crystal, symmetry, theory, result
GaAlCu2O4, R-3m, r²SCAN+D3(BJ)-ATM, volume of the unit cell (hexagonal axes) 247.6 Å³; number of formula units Z 3
Bi4OTe3IF3, Cm, r²SCAN+rVV10, volume of the unit cell 613.7 Å³; number of atoms in the cell 24; volume per atom 25.57 Å³
SnCu14Mn, P4/mmm, DFT (PBEsol), volume of the unit cell (16 atoms) 193.7 Å³; volume per atom 12.11 Å³
wurtzite GaP, P63mc, PET-MAD-S 1.6+D3(BJ) (machine-learned potential), volume of the unit cell (Z = 2) 79.78 Å³